First-principles data

r2SCAN+rVV10 predicts that CsLiMnTe2 (space group I-4m2) has a Mn-projected spin moment magnitude from a calculation with spin-orbit coupling of 4.32 Bohr magnetons.